Calculated properties

Formula, Space group, Theory, Result
Ni3Pt2Ga2, C2/m, r2SCAN, hull distance 114 meV per atom; cohesive energy of the solid 4.75 eV/atom; DOS(EF) 0.62 per eV per atom; unenhanced Sommerfeld coefficient γ 10.15 mJ/(mol K²); theoretical density 12.88 g/cm³; DFT+SOC formation energy -0.309 eV/atom
full-Heusler Ni₂HfSn, -, r2SCAN, isochoric heat capacity CV at T = 50 K 39.6 J/(mol K); isochoric heat capacity CV at T = 100 K 74.8 J/(mol K); isochoric heat capacity CV at T = 200 K 92.4 J/(mol K); isochoric heat capacity CV at T = 298 K 96.4 J/(mol K); isochoric heat capacity CV at T = 600 K 98.8 J/(mol K); isochoric heat capacity CV at T = 1000 K 99.6 J/(mol K)